We ran SevenNet-l3i5 (machine-learned potential) on Ba3LaSi8 (Cmmm) and found that its unit-cell volume is 584.7 Å³ and its number of atoms in the cell is 24.